Computed values

Calculations on Co4HfZrSi4 [Cmmm] with DFT-PBEsol yield an electronic density of states near the Fermi level (within about 0.4 eV) of 0.565 states/eV per atom, a G_VRH of 116.5 GPa, a Hill-averaged Young's modulus of 293.5 GPa, a highest Gamma-point phonon wavenumber of the calculated cell of 525.2 cm^-1, a Co2HfSi2–Co2ZrSi2 mixing energy (I4/mmm endmembers as reference) of 0.275 meV per atom and a ν_VRH of 0.260.